DFT results

Task: estimate the DFT-r2SCAN result for RuRhPt [Pmmn, no. 59].
Answer: nearest-neighbour Ru–Pt distance 2.64 Å, Ru–Ru nearest-neighbor distance 2.64 Å and Rh–Rh nearest-neighbor distance 2.69 Å

Task: estimate the DFT-r2SCAN result for RbAlSiO$_4$ [Pna2$_1$, no. 33].
Answer: nearest-neighbour Si–O distance 1.61 Å, nearest-neighbour Al–O distance 1.73 Å and nearest-neighbour Rb–O distance 2.90 Å

Q: What does DFT-r2SCAN give for HfTiInC [P-6m2]?
A: The nearest-neighbour Ti–C distance is 2.15 Å, the nearest-neighbour Hf–C distance is 2.24 Å, the nearest-neighbour Ti–In distance is 3.04 Å and the nearest-neighbour Hf–In distance is 3.13 Å.

Task: estimate the DFT-r2SCAN result for CoGa$_3$ [Cmcm, no. 63].
Answer: nearest-neighbour Co–Ga distance 2.46 Å

Task: estimate the r2SCAN+U result for LiMoSiO$_4$ [Cmcm, no. 63].
Answer: nearest-neighbour Si–O distance 1.60 Å, nearest-neighbour Li–O distance 1.90 Å and nearest-neighbour Mo–O distance 2.10 Å

Q: What does DFT-r2SCAN give for HgPtAsO$_6$ [P$\bar{3}$1c, no. 163]?
A: The nearest-neighbour As–O distance is 1.85 Å, the nearest-neighbour Pt–O distance is 1.97 Å and the nearest-neighbour Hg–O distance is 2.35 Å.

Q: What does DFT-r2SCAN give for SrInSi [P6$_3$/mmc, no. 194]?
A: The nearest-neighbour In–Si distance is 2.65 Å, the nearest-neighbour Sr–Si distance is 3.30 Å and the nearest-neighbour Sr–In distance is 3.31 Å.

Q: What does DFT-r2SCAN give for Zr$_2$VZnN [P4/mmm, no. 123]?
A: The nearest-neighbour V–N distance is 1.95 Å, the nearest-neighbour Zr–N distance is 2.24 Å and the nearest-neighbour Zr–Zn distance is 2.97 Å.

Task: estimate the DFT-r2SCAN result for Mg$_2$PdCuGa$_4$ [Amm2, no. 38].
Answer: nearest-neighbour Cu–Ga distance 2.50 Å, nearest-neighbour Pd–Ga distance 2.56 Å, nearest-neighbour Mg–Cu distance 2.66 Å and nearest-neighbour Mg–Pd distance 2.68 Å

Q: What does DFT-r2SCAN give for HfCoIrGa [F$\bar{4}$3m, no. 216]?
A: The nearest-neighbour Co–Ga distance is 2.68 Å, the nearest-neighbour Hf–Co distance is 2.68 Å and the nearest-neighbour Hf–Ir distance is 2.68 Å.

Task: estimate the DFT-r2SCAN result for La$_2$InAl$_2$ [P4/mbm, no. 127].
Answer: Al–Al nearest-neighbor distance 2.67 Å, nearest-neighbour In–Al distance 2.95 Å and nearest-neighbour La–Al distance 3.25 Å

Task: estimate the DFT-r2SCAN result for V$_4$Rh$_5$ [I4/mmm, no. 139].
Answer: nearest-neighbour V–Rh distance 2.58 Å

Q: What does DFT-r2SCAN give for MgHf$_5$ [P$\bar{6}$2m, no. 189]?
A: The nearest-neighbour Mg–Hf distance is 3.12 Å and the Hf–Hf nearest-neighbor distance is 3.13 Å.

Q: What does r2SCAN+U give for FeV$_2$O$_6$ [C2/c, no. 15]?
A: The nearest-neighbour V–O distance is 1.65 Å and the nearest-neighbour Fe–O distance is 2.05 Å.

Q: What does DFT-r2SCAN give for In$_3$AlO$_6$ [R$\bar{3}$, no. 148]?
A: The nearest-neighbour Al–O distance is 1.92 Å and the nearest-neighbour In–O distance is 2.13 Å.

Q: What does DFT-r2SCAN give for CaCrNiP2 [I-4m2]?
A: The nearest-neighbour Cr–P distance is 2.29 Å, the nearest-neighbour Ni–P distance is 2.29 Å and the nearest-neighbour Ca–P distance is 3.10 Å.

Task: estimate the r2SCAN+rVV10 result for Fr$_2$NaInBr$_6$ [Fm$\bar{3}$m, no. 225].
Answer: nearest-neighbour In–Br distance 2.68 Å, nearest-neighbour Na–Br distance 2.87 Å and nearest-neighbour Fr–Br distance 3.93 Å

Task: estimate the r2SCAN+U result for Tl$_3$Ni$_2$CoF$_9$ [P$\bar{3}$m1, no. 164].
Answer: nearest-neighbour Ni–F distance 2.04 Å, nearest-neighbour Co–F distance 2.07 Å and nearest-neighbour Tl–F distance 2.90 Å

Q: What does r2SCAN+rVV10 give for C$_{15}$H$_{15}$CuN$_2$O$_6$P [P$\bar{1}$, no. 2]?
A: The nearest-neighbour H–O distance is 0.98 Å, the nearest-neighbour H–C distance is 1.08 Å, the nearest-neighbour C–O distance is 1.23 Å, the nearest-neighbour N–C distance is 1.33 Å, the C–C nearest-neighbor distance is 1.36 Å and the nearest-neighbour P–O distance is 1.51 Å.

Task: estimate the DFT-r2SCAN result for Sr2CuRuO6 [Cm].
Answer: nearest-neighbour Ru–O distance 1.89 Å, nearest-neighbour Cu–O distance 1.92 Å and nearest-neighbour Sr–O distance 2.48 Å

Task: estimate the r2SCAN+rVV10 result for TaNb2WSe8 [Imm2].
Answer: nearest-neighbour W–Se distance 2.55 Å, nearest-neighbour Ta–Se distance 2.58 Å and nearest-neighbour Nb–Se distance 2.59 Å

Task: estimate the DFT-r2SCAN result for Ni$_{12}$Cu$_2$Si$_7$ [P$\bar{6}$, no. 174].
Answer: nearest-neighbour Ni–Si distance 2.23 Å and nearest-neighbour Ni–Cu distance 2.64 Å

Q: What does DFT-r2SCAN give for Sc$_3$Ni$_2$Al$_7$ [R$\bar{3}$m, no. 166]?
A: The nearest-neighbour Ni–Al distance is 2.42 Å, the Al–Al nearest-neighbor distance is 2.60 Å, the nearest-neighbour Sc–Ni distance is 3.04 Å and the nearest-neighbour Sc–Al distance is 3.09 Å.

Task: estimate the r2SCAN+rVV10 result for C$_{18}$H$_{10}$ClN$_3$O$_3$ [P$\bar{1}$, no. 2].
Answer: nearest-neighbour H–N distance 1.03 Å, nearest-neighbour C–H distance 1.08 Å, nearest-neighbour C–N distance 1.15 Å, nearest-neighbour C–O distance 1.22 Å, C–C nearest-neighbor distance 1.38 Å and nearest-neighbour C–Cl distance 1.74 Å

Q: What does r2SCAN+U give for SrLaMnNbO$_6$ [Pc, no. 7]?
A: The nearest-neighbour Nb–O distance is 1.97 Å, the nearest-neighbour Mn–O distance is 2.16 Å, the nearest-neighbour La–O distance is 2.39 Å and the nearest-neighbour Sr–O distance is 2.49 Å.

Q: What does DFT-r2SCAN give for KAmO4 [C2/c]?
A: The nearest-neighbour Am–O distance is 1.78 Å and the nearest-neighbour K–O distance is 2.70 Å.

Task: estimate the r2SCAN+rVV10 result for C13H14CoN2O8S2 [P-1].
Answer: nearest-neighbour H–O distance 0.98 Å, nearest-neighbour H–C distance 1.08 Å, nearest-neighbour N–C distance 1.33 Å, C–C nearest-neighbor distance 1.36 Å, nearest-neighbour O–S distance 1.45 Å and nearest-neighbour Co–O distance 2.07 Å

Task: estimate the DFT-r2SCAN result for Tm$_{15}$S$_{22}$ [C2/m, no. 12].
Answer: nearest-neighbour Tm–S distance 2.57 Å

Q: What does DFT-r2SCAN give for LaRh(BO$_3$)$_2$ [R$\bar{3}$, no. 148]?
A: The nearest-neighbour B–O distance is 1.38 Å, the nearest-neighbour Rh–O distance is 2.04 Å and the nearest-neighbour La–O distance is 2.45 Å.

Q: What does DFT-r2SCAN give for La(SeO$_3$)$_2$ [C2/c, no. 15]?
A: The nearest-neighbour Se–O distance is 1.67 Å and the nearest-neighbour La–O distance is 2.52 Å.

Q: What does DFT-r2SCAN give for Sc$_2$ZrCo [Cmcm, no. 63]?
A: The nearest-neighbour Zr–Co distance is 2.50 Å and the nearest-neighbour Sc–Co distance is 2.63 Å.

Task: estimate the DFT-r2SCAN result for Sc$_6$Sn$_2$O [P$\bar{3}$m1, no. 164].
Answer: nearest-neighbour Sc–O distance 2.24 Å and nearest-neighbour Sc–Sn distance 3.15 Å